Computed values

Y2NiGe2 [C2/m, no. 12]; PBEsol; mean Ge–neighbor distance (2 nearest neighbors) 2.466 angstrom
ZrTiO4 [Pmmm], +1.2% uniaxial strain along [010]; r2SCAN; electron band mass 0.95 m₀
C20H12B2Br2 [P21/c, no. 14]; r2SCAN+rVV10; E_above_hull 128 meV/atom; E_coh per atom 5.52 eV/atom; D_calc 1.87 g/cm³
La2CoCuN [P4/mmm, no. 123]; r2SCAN+SOC; orbital moment μ_L of La for spins parallel to the a axis -0.001 μB; orbital moment μ_L of Co for spins parallel to the a axis 0.059 μB; orbital moment μ_L of N for spins parallel to the a axis 0.002 μB; m_orb(Co) for M ∥ c 0.072 μB; m_orb(N) for M ∥ c -0.002 μB
MgB4O7 (magnesium tetraborate) [Cmcm, no. 63]; evGW0; calculated E_gap 10.71 eV
antiperovskite Sc3InN [Pm-3m]; r2SCAN; F_vib(50 K) 46 meV/atom; F_vib(100 K) 44 meV/atom; F_vib(200 K) 32 meV/atom; F_vib(298 K) 10 meV/atom; F_vib(600 K) -97 meV/atom; F_vib(1000 K) -297 meV/atom
AgFeF5 [C2/c]; r2SCAN+U; 44 component of the elastic stiffness tensor in Voigt notation 5.1 GPa; 55 component of the elastic stiffness tensor in Voigt notation 26.2 GPa; 66 component of the elastic stiffness tensor in Voigt notation 16.3 GPa; 15 component of the elastic stiffness tensor in Voigt notation -13.8 GPa; 25 component of the elastic stiffness tensor in Voigt notation 23.0 GPa; 35 component of the elastic stiffness tensor in Voigt notation -16.2 GPa
Ga4AlSb5 [Imm2, no. 44], under +6.75% shear between [001] and [010]; HSE06; calculated smallest direct gap 0.662 eV; ΔE vs. the undeformed cell 17.86 meV/atom; shear component of the stress tensor 2.919 GPa; vs expt.: Al0.2Ga0.8Sb (alloy, F-43m): band gap 0.94 eV (300 K, cast ingot, p-type 8.6e17 to 2.8e18 cm-3, optical)
Fr2NbBr6 [Fm-3m]; PET-MAD-S 1.6 (machine-learned potential) (remark: without LO-TO splitting); maximum zone-center phonon frequency (no LO-TO splitting) 219 1/cm
NiSeO4 [C2/c]; r2SCAN+U shifted to the HSE06 gap; direct absorption onset at α = 1 μm⁻¹ 4.22 eV; calculated blueshift of the absorption onset from the bandgap 0.12 eV; direct absorption onset at α = 10 μm⁻¹ 4.25 eV; α_dir(589 nm) 0.00 per μm; photovoltaic efficiency limit of a 0.5 μm film from direct optical transitions 0.0 %
LiNi2 [Fd-3m, no. 227]; SevenNet-0 (machine-learned potential); ΔH_f -0.04 eV/atom
C20H26FNO2 [P1]; r2SCAN+rVV10; ΔH_f -0.20 eV/atom